{"formula": "gamma-InSe", "sg": "#160", "case": "scheme: MBD-FI, parts: layers", "xc": "HSE06+TS (on r2SCAN+rVV10's structures)", "HSE06+TS exfoliation energy [meV/Å^2]": 18.4}